* La4O18Si5W (space group Pm): r²SCAN magnetic moment 2.00 μB/formula unit